DFT results

| compound | symmetry | functional | spectral width of the hyperbolic regime [eV] | average interband dielectric loss factor ε″ over the 800–2500 nm band |
|---|---|---|---|---|
| SrMg10Pd2 | Fmmm, no. 69 | r2SCAN | 0.00 | 52 |
| La2SbS | R-3m | r2SCAN+rVV10 | 0.00 | 7.0 |
| Y2PtGe6 | Amm2, no. 38 | r2SCAN | 0.00 | 41 |
| Sc3Ni3Zn | Cmcm, no. 63 | r2SCAN | 0.00 | 41 |
| Sr2Ag4In5 | Immm | r2SCAN | 0.00 | 43 |
| MgAu3Sn | Pmmn | r2SCAN | 0.00 | 64 |
| La2RhPt3Al4 | P-4m2, no. 115 | r2SCAN | 0.00 | 41 |
| CaLa2YRu | P4/mmm | r2SCAN | 0.00 | 35 |
| CaRh2Zn3 | P6/mmm, no. 191 | r2SCAN | 0.00 | 31 |
| Ca3Mg9Zn2 | Immm, no. 71 | r2SCAN | 0.00 | 42 |
| Mg2In9Bi | P4/mmm, no. 123 | r2SCAN | 0.00 | 93 |
| ZrTi2TaN4 | P2/m | r2SCAN | 0.00 | 14 |
| FeNi5Al4 | P4/mmm, no. 123 | r2SCAN | 0.00 | 21 |
| Mg14ZnGa | Amm2, no. 38 | r2SCAN | 0.00 | 88 |
| BaRhZn2 | R3m, no. 160 | r2SCAN | 0.00 | 33 |
| Ca2BiF2 | I4/mmm, no. 139 | r2SCAN | 2.29 | 0.17 |